DFT results

r2SCAN run on RbAmO3 (Pm-3m, #221) finished: average electron effective mass = 2.90 m0
r2SCAN+rVV10 run on Cs2RbAg3P2 (R-3m, #166) finished: average electron effective mass = 0.52 m0
r2SCAN+rVV10 run on TlNpBr6 (R-3, #148) finished: average electron effective mass = 2.50 m0
HSE06 run on PbSnSe2 (Amm2, #38) finished: average electron effective mass = 0.21 m0
PBEsol run on SrSnNb2O8 (C2/m, #12) finished: average electron effective mass = 2.98 m0
r2SCAN+U run on CaZn2MnF8 (I-4, #82) finished: average electron effective mass = 0.51 m0
r2SCAN run on Cs3MgF5 (I4/mcm, #140) finished: average electron effective mass = 0.49 m0
PBEsol run on LuScIn2N4 (R-3m, #166) finished: average electron effective mass = 0.19 m0
r2SCAN+rVV10 run on orthorhombic benzene (C6H6), +1.5% (010) biaxial strain finished: average electron effective mass = 1.67 m0
r2SCAN run on Sr3CaRe2N6 (P-3m1, #164) finished: average electron effective mass = 1.50 m0
PBEsol+D3(BJ) run on Ag2Al2S3Te (C2, #5) finished: average electron effective mass = 0.19 m0
r2SCAN+rVV10 run on Sr3B2Se6 (C2/c, #15) finished: average electron effective mass = 1.80 m0
r2SCAN+rVV10 run on RbK2TlBr4 (P2/m) finished: average electron effective mass = 0.64 m0
PBEsol run on KAgZn3S4 (Cm) finished: average electron effective mass = 0.20 m0
r2SCAN+rVV10 run on Na4Tm3ScTe8 (R-3m) finished: average electron effective mass = 0.60 m0
r2SCAN+D3(BJ) run on Ga2TaNbO8 (Cm, #8) (remark: doubtful) finished: average electron effective mass = 1.80 m0
HSE06 run on Ge5SSe3Te (R3m, #160) finished: average electron effective mass = 0.24 m0
r2SCAN run on NpZrN2Te (P21/m) finished: average electron effective mass = 6.80 m0
r2SCAN+rVV10 run on C20H32CoN6O12 (P-1, #2) finished: average electron effective mass = 4.50 m0
r2SCAN+rVV10 run on SrHgNpBr6 (P312) finished: average electron effective mass = 13.00 m0
LDA run on strontium hexafluorosilicate (R-3, #148), in the unit cell of SrGeF6 (remark: doubtful: it relaxed to a cell whose proportions differ from the given one's by over 8%) finished: average electron effective mass = 0.52 m0
AM05 run on Hg3HfSe2Br6 (P21/c), +2.25% shear strain between [100] and [010] finished: average electron effective mass = 0.48 m0
r2SCAN+D3(BJ) run on C4H4I2HgN2 (C2/c, #15), in the unit cell of C4H4Br2HgN2 finished: average electron effective mass = 1.32 m0
r2SCAN+rVV10 run on tin monoselenide (P21/m, #11), -3% [100] uniaxial strain, lateral dimensions fixed (remark: doubtful: the gap is so narrow that the bands may be inverted) finished: average electron effective mass = 0.18 m0